r2SCAN+rVV10 gives Sb₃O₂S₃ in #139 a net moment of 0.00 μB/formula unit.
r²SCAN predicts that TiMnO₄ in #13 (remark: not the ground state) has a net moment of 3.0 μB/formula unit.
r2SCAN+rVV10 gives KB2PO6 in Cc a net moment of 0.00 μB/formula unit.
r²SCAN gives CaB2C6 in P6/mmm a net moment of 0.00 μB/formula unit.
LDA predicts that marcasite-type FeSe2 in Pnnm has a net moment of 0.00 μB/formula unit.
r²SCAN predicts that Zr₃Ir in #121 has a net moment of 0.25 μB/formula unit.
r²SCAN gives NbVN2 in P4/mmm (remark: doubtful; another spin order may be lower) a net moment of 1.63 μB/formula unit.
PBEsol gives LaMn₆Sn₄Ge₂ in #191 a net moment of 12.13 μB/formula unit.
SCAN gives RhMn in Pm-3m (remark: not the ground state) a net moment of 0.00 μB/formula unit.
HSE06+D3 gives BeSnSb₂ in #122 a net moment of 0.00 μB/formula unit.
r²SCAN gives CoNiRu6 in Cmmm (remark: another spin order may be lower) a net moment of 8.38 μB/formula unit.
r2SCAN+rVV10 gives V₂AlAs₃ in #194 a net moment of 0.00 μB/formula unit.
r²SCAN predicts that Ba₅Zn₂(BO₃)₄F₂ in #15 has a net moment of 0.00 μB/formula unit.
PBEsol predicts that LiRu₂B₂ in #127 has a net moment of 0.00 μB/formula unit.
GAM gives Sr₂MnO₃ in #71 a net moment of 3.86 μB/formula unit.
r²SCAN predicts that Ba₂ScGaSnO₃ in #129 has a net moment of 0.00 μB/formula unit.
revPBE gives GdYN₂ in #187 (remark: another spin order may be lower) a net moment of 7.0 μB/formula unit.
r²SCAN gives Sc4Mg3Ag2 in C2/m a net moment of 0.00 μB/formula unit.
r²SCAN predicts that La₂AcNi₆B₆C₃ in #139 has a net moment of 0.00 μB/formula unit.
r²SCAN gives NaReO₃ in #167 a net moment of 0.00 μB/formula unit.
r²SCAN predicts that Ta3NbW2Re4 in I4/mmm has a net moment of 0.00 μB/formula unit.
r²SCAN predicts that MnNb2N3 in P63/mcm has a net moment of 0.00 μB/formula unit.
r2SCAN+rVV10 predicts that C₂₀H₈F₁₂N₂O₈Ru₂ in #2 has a net moment of 0.00 μB/formula unit.
r²SCAN gives Rb₄La₃PuO₈ in #166 a net moment of 5.00 μB/formula unit.
r²SCAN predicts that MnCd in Pm-3m (remark: the magnetic order is undecided) has a net moment of 4.11 μB/formula unit.
r²SCAN predicts that HfZr₂TiSi₆Se₂ in #38 has a net moment of 0.00 μB/formula unit.
r2SCAN+rVV10+SOC gives CrMo₂O₈ in #164 (remark: another spin order may be lower) a net moment of 2.00 μB/formula unit.
PBEsol+SOC predicts that V₂RuNi₂Si₄ in #156 (remark: another spin order may be lower) has a net moment of 0.92 μB/formula unit.
WC predicts that FeCoPt₂ in #47 (remark: another spin order may be lower) has a net moment of 2.11 μB/formula unit.
PBE gives tungsten thiotetrachloride (WSCl₄) in #79 a net moment of 0.00 μB/formula unit.
r2SCAN+rVV10 predicts that Sr₂PtGe in #63 has a net moment of 0.00 μB/formula unit.
r²SCAN predicts that NdAlTeO₆ in #163 (remark: 4f moments left out) has a net moment of 0.00 μB/formula unit.